DFT results

Cs2NaGdBr6 (Fm-3m) was studied in r2SCAN + spin-orbit coupling, where its orbital moments (spins along a, Gd) equals 0.016 μB. Within r2SCAN + spin-orbit coupling, cubic Ca1 Fe1 Y3 (Pm-3m) is found to have an orbital moments (spins along a, Y) of -0.003 μB and an orbital moments (spins along a, Fe) of 0.037 μB. monoclinic Ag1 Fe2 Pd6 (C2/m) was studied in r2SCAN + spin-orbit coupling, where its orbital moments (spins along b, Ag) equals 0.002 μB. Within r2SCAN + spin-orbit coupling, tetragonal Au1 Ga1 V2 (P4/mmm) is found to have an orbital moments (spins along c, V) of -0.020 μB and an orbital moments (spins along a, V) of -0.026 μB.